| compound | symmetry | method | result |
|---|---|---|---|
| RbSc(SeO3)2 | P63mc, No. 186 | DFT-r2SCAN | unit cell volume (Z = 2) 335.4 Å³; volume per atom 16.77 Å³ |
| Ag-Cu-Sn-Bi compound AgCuSnBi | P3m1, No. 156 | MACE-MPA-0 (machine-learned potential) | volume of the conventional unit cell 92.53 Å³; number of atoms in the cell 4; volume per atom 23.13 Å³ |
| CdI2-type TiCl2 | - | vdW-DF-cx | unit-cell volume 57.27 Å³; number of formula units Z 1 |
| Mg3SbAs5 | Cc, No. 9 | PET-OMAD-S (machine-learned potential) | unit-cell volume 802.2 Å³; number of atoms in the cell 36 |
| C5H6N6S4 | P-1, No. 2 | r²SCAN+rVV10 | volume of the conventional unit cell (Z = 2) 491.0 Å³ |
| rock-salt NbC | Fm-3m, No. 225 | DFT-PBE | unit-cell volume 89.70 Å³; number of atoms in the cell 8 |
| ZnPd2In | Fm-3m | BEEF-vdW | conventional cell volume (16 atoms) 267.2 Å³ |
| SrMn2PtTe6 | C2/m | DFT-r2SCAN | volume of the conventional unit cell (Z = 2) 652.8 Å³; volume per atom 32.64 Å³ |
| copper zinc antimonide Cu3Zn2Sb | P-3m1, No. 164 | DFT (LDA) | unit-cell volume 85.97 Å³; number of formula units Z 1; volume per atom 14.33 Å³ |
| strontium zinc silicide Sr2Zn5Si3 | P4mm, No. 99 | DFT-r2SCAN | unit cell volume 190.8 Å³; number of formula units Z 1 |
| ordered In0.5Al0.5Te | C2/m, No. 12 | DFT-r2SCAN | volume of the unit cell (8 atoms) 229.9 Å³ |
| strontium gallium germanide Sr4Ga3Ge | Pmm2, No. 25 | DFT-r2SCAN | unit cell volume (8 atoms) 244.6 Å³ |